First-principles data

We ran r2SCAN+rVV10 on KLiMg2Si4O10F2 (C2/m) and found that its net magnetic moment is 0.00 μB/formula unit.
We ran r2SCAN+U on Mg<sub>3</sub>Fe<sub>9</sub>O<sub>16</sub> (I-42d, No. 122) and found that its total magnetic moment is 36.00 μB/formula unit.